Computed values

TcC₄H₆S₄ in C2/m, no. 12 by r2SCAN+rVV10 → electron effective mass in a direction tilted 11 degrees from the perpendicular to the ab plane 2.8 m_e, electron effective mass along b 8.1 m_e, effective mass of electrons at an angle of 11° to the crystallographic a axis 14 m_e
BaPdIrO₆ in P312, no. 149 by r²SCAN → in-plane (ab) electron effective mass 16 m_e
CaSnO₂S in P4mm, no. 99 by r²SCAN → in-plane (ab) electron effective mass 0.23 m_e, electron mass parallel to the c-axis 0.17 m_e
RbSrVBr₆ in P-31c, no. 163 by r2SCAN+U+rVV10 → in-plane (ab) electron effective mass 9.0 m_e, electron mass parallel to the c-axis 10 m_e
TlOsBr₆ in C2/c, no. 15 by r2SCAN+rVV10 → effective mass mn* for electrons 4° away from the c axis 1.9 m_e, electron effective mass along b 3.0 m_e, me* (4° from a*) 17 m_e
C₆H₄Ag₂N₈ in Pna2₁, no. 33 by r2SCAN+rVV10 → electron effective mass along b 2.6 m_e, electron effective mass along the a axis 8.3 m_e, electron mass parallel to the c-axis 20 m_e
silver(II) oxide in I4₁/a, no. 88 by r²SCAN → in-plane (ab) electron effective mass 3.3 m_e, electron mass parallel to the c-axis 0.39 m_e
CsLiPu₂Se₄ in Cmcm, no. 63 by r2SCAN+rVV10 → electron effective mass along the a axis 5.3 m_e, electron mass parallel to the c-axis 29 m_e